Calculated properties

formula, symmetry, method, density of states within about 0.2 eV of the Fermi level [states/eV per atom], shear modulus (Hill average) [GPa], Young's modulus (Hill average) [GPa], elastic constant C11 [GPa], elastic constant C12 [GPa], elastic constant C13 [GPa]
Hf3C2N, P-3m1, HSE, 0.127, 204.1, 484.6, 532.0, 124.7, 122.5